First-principles data

Formula, Symmetry, Method, Result
AgCl6MnSc, P-31c, r²SCAN+U, nearest-neighbour bond length d(Sc–Cl) 2.50 angstrom; nearest-neighbour bond length d(Mn–Cl) 2.54 angstrom; nearest-neighbour bond length d(Ag–Cl) 2.77 angstrom
Nb3O9Pr, P21/c, r²SCAN, nearest-neighbour bond length d(Nb–O) 1.79 angstrom; nearest-neighbour bond length d(Pr–O) 2.46 angstrom
FeGa3V12, Pmmm, r²SCAN, first-neighbor distance r(V–V) 2.20 angstrom; nearest-neighbour bond length d(V–Fe) 2.58 angstrom; nearest-neighbour bond length d(V–Ga) 2.63 angstrom
Br8Cs3Li2Pu, P-3m1, r²SCAN+U, nearest-neighbour bond length d(Li–Br) 2.34 angstrom; nearest-neighbour bond length d(Pu–Br) 2.86 angstrom; nearest-neighbour bond length d(Cs–Br) 3.38 angstrom
K6InS4, P63mc, r²SCAN+rVV10, nearest-neighbour bond length d(In–S) 2.51 angstrom; nearest-neighbour bond length d(K–S) 3.20 angstrom
Pb3S4Tl, Pmmm, r²SCAN+rVV10, nearest-neighbour bond length d(Pb–S) 2.94 angstrom; nearest-neighbour bond length d(Tl–S) 2.94 angstrom
Al3HfSc5, P63/mcm, r²SCAN, nearest-neighbour bond length d(Sc–Al) 2.80 angstrom; first-neighbor distance r(Hf–Hf) 3.05 angstrom; first-neighbor distance r(Sc–Sc) 3.05 angstrom
ZnInAlSe4, I-4, r²SCAN+rVV10, nearest-neighbour bond length d(Al–Se) 2.40 angstrom; nearest-neighbour bond length d(Zn–Se) 2.47 angstrom; nearest-neighbour bond length d(In–Se) 2.59 angstrom
AlPtRhZn, P4mm, r²SCAN, nearest-neighbour bond length d(Rh–Al) 2.56 angstrom; nearest-neighbour bond length d(Rh–Zn) 2.61 angstrom; nearest-neighbour bond length d(Pt–Al) 2.62 angstrom
AsCuO6Rh, P-31c, r²SCAN, nearest-neighbour bond length d(As–O) 1.84 angstrom; nearest-neighbour bond length d(Rh–O) 1.95 angstrom; nearest-neighbour bond length d(Cu–O) 2.06 angstrom
EuO3U, Pnma, r²SCAN+U, nearest-neighbour bond length d(U–O) 2.26 angstrom; nearest-neighbour bond length d(Eu–O) 2.43 angstrom
FeCr3(PO4)6, P1, r²SCAN+U, nearest-neighbour bond length d(P–O) 1.51 angstrom; nearest-neighbour bond length d(Cr–O) 1.79 angstrom; nearest-neighbour bond length d(Fe–O) 1.96 angstrom
Cu3F6KO8P3, C2/c, r²SCAN+U, nearest-neighbour bond length d(P–O) 1.48 angstrom; nearest-neighbour bond length d(P–F) 1.56 angstrom; nearest-neighbour bond length d(Cu–F) 1.87 angstrom; nearest-neighbour bond length d(Cu–O) 1.93 angstrom; nearest-neighbour bond length d(K–O) 2.69 angstrom
HfPd4Sb4Zr2, Pm, r²SCAN, nearest-neighbour bond length d(Pd–Sb) 2.60 angstrom; nearest-neighbour bond length d(Zr–Sb) 2.82 angstrom; nearest-neighbour bond length d(Hf–Pd) 2.94 angstrom
Br8CeNa2Np, P-1, r²SCAN+U, nearest-neighbour bond length d(Np–Br) 2.86 angstrom; nearest-neighbour bond length d(Ce–Br) 2.87 angstrom; nearest-neighbour bond length d(Na–Br) 2.94 angstrom
N6NpPa5, C2/m, r²SCAN, nearest-neighbour bond length d(Pa–N) 2.45 angstrom; nearest-neighbour bond length d(Np–N) 2.50 angstrom
Fr2Se8U3, C2/m, r²SCAN+rVV10, nearest-neighbour bond length d(U–Se) 2.72 angstrom; nearest-neighbour bond length d(Fr–Se) 3.60 angstrom
FeInY2, P4/mmm, r²SCAN, nearest-neighbour bond length d(Y–Fe) 3.04 angstrom; nearest-neighbour bond length d(Y–In) 3.27 angstrom
AcNa3Pm2S6, C2/m, r²SCAN+rVV10, nearest-neighbour bond length d(Pm–S) 2.83 angstrom; nearest-neighbour bond length d(Na–S) 2.87 angstrom; nearest-neighbour bond length d(Ac–S) 2.95 angstrom
BaPuBr4, C2/c, r²SCAN+rVV10, nearest-neighbour bond length d(Pu–Br) 3.09 angstrom; nearest-neighbour bond length d(Ba–Br) 3.28 angstrom
GaRh2Y4, R-3m, r²SCAN, nearest-neighbour bond length d(Y–Rh) 2.93 angstrom; nearest-neighbour bond length d(Y–Ga) 3.03 angstrom
Bi2TaTi8, C2/m, r²SCAN, first-neighbor distance r(Ti–Ti) 2.70 angstrom; nearest-neighbour bond length d(Ti–Ta) 2.82 angstrom; nearest-neighbour bond length d(Ti–Bi) 2.88 angstrom
Cl2F2HgTl2, I4/mmm, r²SCAN+rVV10, nearest-neighbour bond length d(Hg–F) 2.33 angstrom; nearest-neighbour bond length d(Hg–Cl) 2.53 angstrom; nearest-neighbour bond length d(Tl–F) 2.98 angstrom
B2Co3Nb, P6/mmm, r²SCAN, nearest-neighbour bond length d(Co–B) 2.01 angstrom; nearest-neighbour bond length d(Nb–B) 2.77 angstrom
ordered K1.5Na0.5ZnSn, Pm, r²SCAN, nearest-neighbour bond length d(Zn–Sn) 2.58 angstrom; nearest-neighbour bond length d(Na–Sn) 3.46 angstrom; nearest-neighbour bond length d(K–Sn) 3.54 angstrom; nearest-neighbour bond length d(K–Na) 3.62 angstrom; first-neighbor distance r(K–K) 3.67 angstrom
NiAs-type chromium monotelluride, P63/mmc, r²SCAN, nearest-neighbour bond length d(Cr–Te) 2.88 angstrom
Sr8V6O19, C2, r²SCAN+U, nearest-neighbour bond length d(V–O) 1.70 angstrom; nearest-neighbour bond length d(Sr–O) 2.44 angstrom
BaHI3O9, P21/c, r²SCAN, nearest-neighbour bond length d(H–O) 0.98 angstrom; nearest-neighbour bond length d(I–O) 1.80 angstrom; nearest-neighbour bond length d(Ba–O) 2.70 angstrom
copper(II) phosphate (Cu3(PO4)2), P21/c, r²SCAN, nearest-neighbour bond length d(P–O) 1.51 angstrom; nearest-neighbour bond length d(Cu–O) 1.89 angstrom
MgNi8, I4/mmm, r²SCAN, first-neighbor distance r(Ni–Ni) 2.41 angstrom; nearest-neighbour bond length d(Mg–Ni) 2.54 angstrom
Y2Co3IrP4, P-4m2, r²SCAN, nearest-neighbour bond length d(Co–P) 2.21 angstrom; nearest-neighbour bond length d(Ir–P) 2.38 angstrom; nearest-neighbour bond length d(Y–P) 2.93 angstrom
Br9Cd2Cs3Sr, P-3m1, r²SCAN+rVV10, nearest-neighbour bond length d(Cd–Br) 2.73 angstrom; nearest-neighbour bond length d(Sr–Br) 2.94 angstrom; nearest-neighbour bond length d(Cs–Br) 3.93 angstrom